Computed values

Q: What does Meep, on r2SCAN with the gap of HSE06 give for Sc3Hf6Ir6PdPt2Bi3Sb6 (space group P3m1, No. 156)?
A: The polarization extinction ratio (PER) of the wire grid at 365 nm is 58.5 dB and the wire grid polarizer transmission (365 nm) is 57 %.

Task: estimate the Meep, on r2SCAN result for Ba3NiO5 (space group I4/mcm, No. 140).
Answer: polarization extinction ratio (PER) of the wire grid at 365 nm 2.5 dB and wire grid polarizer transmission (365 nm) 86 %

Q: What does Meep, on r2SCAN give for Fe6CoGe (space group R-3m, No. 166)?
A: The polarization extinction ratio (PER) of the wire grid at 365 nm is 31.2 dB.